Computed values

La2HfSe5 (space group #62) by DFT-r2SCAN => max. phonon frequency 222 1/cm, highest zone-centre LO frequency 222 1/cm, mean phonon frequency 128 1/cm, ΘD from the first moment of the phonon DOS 246 K, largest phonon band gap 0 1/cm, phonon zero-point energy EZP 23.9 meV atom⁻¹
TaRhNiLi (space group #119), on the lattice of TaRhNiCu by DFT-PBEsol => frequency of the lowest Γ-point optical mode (negative values denote imaginary frequencies) 151.7 1/cm
MnAu3Zn2 (space group #123) by r2SCAN with spin–orbit coupling => magnetocrystalline anisotropy coefficient -1.91 MJ/m³, anisotropy energy E_ani -1.1 meV per magnetic atom, total spin magnetisation (μ₀M_spin) 0.54 T
Ba2SeS6 (space group #2) by r2SCAN with spin–orbit coupling => spin splitting of the valence band 0.00 meV, spin-splitting coefficient αVB 0.00 eV Å, magnitude of the conduction-band spin splitting 0.00 meV, spin-splitting strength α in the conduction band 0.00 eV Å
MgZn2N2 (space group #164) by rev-vdW-DF2 => calculated density 5.51 g cm⁻³, ΔE vs. competing phases 40 meV atom⁻¹
Ag2AuSiTe4 (space group #121) by r2SCAN+rVV10 => interband imaginary permittivity ε″ at 0.5 eV 16, interband imaginary permittivity ε″ at 0.75 eV 13, interband imaginary permittivity ε″ at 1 eV 5.2, interband imaginary permittivity ε″ at 1.25 eV 3.1, interband imaginary permittivity ε″ at 1.5 eV 2.0, interband imaginary permittivity ε″ at 2 eV 6.2
PtZnGa (space group #8) by DFT-r2SCAN => L* value 88, CIELAB a* 0.00, CIE b* 11, metric chroma C*ab 11
BeSnP2 (space group I-42d), Sn vacancy by DFT-HSE06 (remark: further charges may be stable) => (+/2+) defect level above the top of the valence band 0.11 eV, (+/2+) defect level below the bottom of the conduction band 1.53 eV, (0/+) defect level above the top of the valence band 0.37 eV, (0/+) defect level below the bottom of the conduction band 1.27 eV
Zn5CdTe6 (space group #157) by DFT-r2SCAN => one-third of the trace of the high-frequency dielectric tensor 7.622, static refractive index n(0) averaged over directions 2.761
CsVCl3 (space group #194), +1.5% biaxial strain in the (0001) plane, other dimensions held by DFT-r2SCAN (remark: doubtful: the run may have ended in a false, metastable or unconverged electronic or spin state) => average nearest-neighbor distance 2.710 Å, shortest bond length from Cl to its first coordination sphere 2.465 Å, longest Cl bond length in the first coordination shell 2.465 Å
BiTaW2O10 (space group #38) by DFT-r2SCAN => heat of formation -2.26 eV atom⁻¹
HoBi2O4Br (space group #123) by r2SCAN with spin–orbit coupling => intrinsic Seebeck coefficient at 900 K with DOS scattering -910 μV K⁻¹